Calculated properties

r²SCAN+rVV10 run on TlSn2Br5(101) surface (I4/mcm), half a layer of Br termination above Br and Sn finished: surface energy per unit area = 0.23 J m⁻²
r²SCAN+U run on SrV2O5(021) surface (Pmmn), O termination above O and V finished: surface energy per unit area = 0.86 J m⁻²
r²SCAN+rVV10 run on Ca5Bi3O(100) surface (I4/mcm), Ca2Bi termination above CaBiO finished: surface energy per unit area = 0.71 J m⁻²
r²SCAN+rVV10 run on ZrNb5 (P-3m1), (10-10) surface finished: surface energy per unit area = 2.58 J m⁻²
r²SCAN+rVV10 run on LiGeN(10-11) surface (R3m) (remark: may be polar) finished: surface energy per unit area = 1.06 J m⁻²
HISS run on Sc2InSe (R-3m), (11-20) surface, 7.3 Å film (remark: doubtful: it includes the strain energy of another functional's geometry) finished: surface energy per unit area = 1.07 J m⁻²
DFT-r2SCAN run on Ruddlesden-Popper Sr3Fe2O6 (I4/mmm), (101) surface finished: surface energy per unit area = 0.91 J m⁻²
DFT-PBEsol run on CaPt2Sn3(221) surface (Pn-3m) finished: surface energy per unit area = 0.89 J m⁻²
DFT-r2SCAN run on In2Te (P-3m1), (01-11) surface finished: surface energy per unit area = 0.23 J m⁻²
DFT-r2SCAN run on AlVO4(100) surface (I-4), another cut (remark: may be polar) finished: surface energy per unit area = 1.71 J m⁻²
WC run on TaAlSi (P3212), (0001) surface, 11.2 Å film (remark: doubtful: it includes the strain energy of another functional's geometry) finished: surface energy per unit area = 2.19 J m⁻²
DFT-r2SCAN run on CaMgAu(001) surface (Pnma), Ca termination above Au finished: surface energy per unit area = 0.85 J m⁻²
r²SCAN+rVV10 run on Cu5Sn2Te7(100) surface (C2), Te termination above Cu finished: surface energy per unit area = 0.61 J m⁻²
r²SCAN+D3(BJ) run on BaIrO5(010) surface (P-1), 11.6 Å film finished: surface energy per unit area = 0.57 J m⁻²
DFT-r2SCAN run on rock-salt GaP(331) surface (Fm-3m) (remark: perhaps lowered by a distortion) finished: surface energy per unit area = 0.05 J m⁻² [measured: GaP (F-43m): surface energy 1.5 J/m² (single crystal, (110) face, indentation bend fracture)]
HSEsol run on MnNi2Cu(100) surface (I4/mmm), 7.2 Å film (remark: doubtful: it includes the strain energy of another functional's geometry) finished: surface energy per unit area = 1.88 J m⁻²
DFT-r2SCAN run on Lu4Mg3O9(01-15) surface (R32) finished: surface energy per unit area = 1.20 J m⁻²
DFT-r2SCAN run on LiAl3P2S2(001) surface (P-4m2) finished: surface energy per unit area = 0.54 J m⁻²
DFT-r2SCAN run on Y2O2(SO4) (C2/c), (001)-oriented surface, Y termination above O finished: surface energy per unit area = 1.01 J m⁻²
EAM (force field) run on TaCoNi(100) surface (I4mm), 7.8 Å film finished: surface energy per unit area = 2.20 J m⁻²
DFT-r2SCAN run on Pd3Bi2As (Cmc21), (311) surface finished: surface energy per unit area = 0.67 J m⁻²
DFT-r2SCAN run on ThRu2P2(100) surface (Pnma) finished: surface energy per unit area = 1.59 J m⁻²
r²SCAN+rVV10 run on CsLuCdTe3(010) surface (Cmcm) finished: surface energy per unit area = 0.29 J m⁻²
r²SCAN+rVV10 run on ZnSiAs2(11-20) surface (R3m) finished: surface energy per unit area = 0.68 J m⁻²